DFT results

compound & space group & system & functional & remark & E$_f$ [eV] \\
\hline
Ni$_5$Si & Pmmn, no. 59 & neutral boron interstitial defect (B$_{\mathrm{i}}$), Ni-rich environment, 24 atoms per supercell & r2SCAN meta-GGA & - & 0.57 \\
W2Ru3Co3 & P-6m2 & neutral Co vacancy, 24-atom cell, from the pure elements & PET-OMat-S (machine-learned potential) & - & 2.38 \\
α-cristobalite GeO2 & P41212 & neutral Ge vacancy, 24-atom cell, O-rich & r2SCAN meta-GGA & - & 6.44 \\
ScAg$_4$ & I4/m, no. 87 & neutral scandium vacancy (VSc), μ_Sc at the Sc-rich limit & r2SCAN meta-GGA & - & 2.18 \\
Ca$_2$Au$_3$Zn$_4$Al & P$\bar{4}$m2, no. 115 & neutral zinc vacancy (VZn) (site 3 of 3), pure-element reservoirs, 30-atom supercell & HSE06 hybrid DFT & doubtful: it includes the strain energy of another functional's geometry & 0.59 \\
BaAg$_6$P$_2$ & P4/mmm, no. 123 & neutral silver vacancy (VAg) (14-fold site), pure-element reservoirs, 36-atom supercell & DFT (PBEsol) & - & 1.10 \\
Y3Rh8Ga & Cm & neutral Y vacancy (next to 3 Ga, 12 Rh and 1 Y), 36-atom cell, from the pure elements & SG4 & doubtful: it includes the strain energy of another functional's geometry & 3.58 \\
LaIr$_2$GeSi & I4mm, no. 107 & neutral iridium vacancy (VIr), pure-element reservoirs, 25-atom supercell & vdW-DF-cx & doubtful: it includes the strain energy of another functional's geometry & 1.78 \\
cadmium metaarsenate (CdAs$_2$O$_6$) & P$\bar{3}$1m, no. 162 & neutral oxygen vacancy (VO), μ_O at the O-rich limit & HSE06 hybrid DFT & - & 3.96 \\
Y2MnNiO6 & C2/m & neutral Mn-on-Y antisite, 40-atom cell, from the pure elements & r2SCAN meta-GGA & - & 5.75 \\
Zr4SnPN2 & P-6m2 & neutral O interstitial, 32-atom cell, from the pure elements & r2SCAN meta-GGA & - & -2.56 \\
NbFeP & Pnma, no. 62 & neutral iron vacancy (VFe), μ_Fe at the Fe-rich limit & r2SCAN meta-GGA & - & 1.04 \\